Computed values

Compound & Symmetry & Case & Theory & Remark & Result \\
\hline
AlVO4 & C2/m & Mg on Al's site & DD-RSH-CAM & - & (+/0) defect level above the top of the valence band 1.35 eV; donor ionization energy (+/0) 3.72 eV; acceptor ionization energy (0/−) 1.68 eV; (0/−) defect level below the bottom of the conduction band 3.39 eV \\
Sc₂TeO₆ (scandium tellurate) & P4₂/mnm, no. 136 & Mn dopant on a Sc site (Mn_{Sc}) & r²SCAN with HSE06 band edges & - & acceptor ionization energy (0/−) 2.51 eV; (0/−) defect level below the bottom of the conduction band 1.84 eV; (−/4−) defect level above the top of the valence band 3.77 eV; (−/4−) defect level below the bottom of the conduction band 0.57 eV \\
Y2O2(O2) & C2/m & Cl on O's site, site 4i at 0.41 0 0.56 & HSE & - & (+/0) defect level above the top of the valence band 2.19 eV; donor ionization energy (+/0) 3.55 eV; acceptor ionization energy (0/−) 2.60 eV; (0/−) defect level below the bottom of the conduction band 3.15 eV \\
ferroelectric orthorhombic hafnia & - & Mg–Sr defect pair (Mg_{Hf}–Sr_{Hf}) & PBE0 & the host may rearrange around Mg_Hf–Sr_Hf(0); the host may rearrange around Mg_Hf–Sr_Hf(-2) & (0/2−) defect level above the top of the valence band 1.84 eV \\
Ca₂VO₄Cl & Pbcm, no. 57 & F dopant on an O site (F_{O}), 8e site (0.21, 0.57, 0.03) & HSE & - & (+/0) defect level above the top of the valence band 2.83 eV; donor ionization energy (+/0) 2.10 eV \\
Rb2GeS3 & C2/m & S vacancy, site 4i at 0.39 0 0.59 & HSE & further charges may be stable & (2+/+) defect level above the top of the valence band 0.54 eV; (2+/+) defect level below the bottom of the conduction band 2.85 eV; (+/0) defect level above the top of the valence band 1.05 eV; donor ionization energy (+/0) 2.34 eV \\
ZnBr₂ (zinc dibromide) & I4₁/acd, no. 142 & Se dopant on a Br site (Se_{Br}), 32g site at (0.01, -0.0, 0.88) & HSE & - & (+/0) defect level above the top of the valence band 1.08 eV; donor ionization energy (+/0) 3.44 eV; acceptor ionization energy (0/−) 2.43 eV; (0/−) defect level below the bottom of the conduction band 2.08 eV \\
O1-nickel dioxide & P-3m1, no. 164 & H interstitial (Hᵢ) & HSE & further charges may be stable & (+/0) defect level above the top of the valence band 1.27 eV; donor ionization energy (+/0) 1.22 eV \\